Calculated properties

compound	space group	system	method	remark	result
trigonal K$_{2}$GeF$_{6}$	-	substitutional Al on the Ge site, optimal growth conditions for forming the defect	r²SCAN with HSE06 band edges	further charges may be stable	formation energy with Fermi level at valence band top (charge -1) 3.64 eV
tetragonal LaOF	P4/nmm, #129	interstitial F, optimal growth conditions for forming the defect	r²SCAN with HSE06 band edges	further charges may be stable	formation energy with Fermi level at valence band top (charge 0) 2.02 eV; formation energy with Fermi level at valence band top (charge -1) 3.13 eV
Ta$_{9}$VO$_{25}$	I$\bar{4}$, #82	vanadium-on-Ta antisite defect, 8g site at (0.12, 0.68, 1.0), under growth conditions most favorable to the defect	r²SCAN with HSE06 band edges	-	formation energy with Fermi level at valence band top (charge 0) 0.87 eV; formation energy with Fermi level at valence band top (charge -1) 3.49 eV; formation energy with Fermi level at valence band top (charge -2) 6.76 eV
orthorhombic ZnSiN$_{2}$	-	N-on-Zn antisite defect, optimal growth conditions for forming the defect	r²SCAN with HSE06 band edges	-	formation energy with Fermi level at valence band top (charge -3) 17.93 eV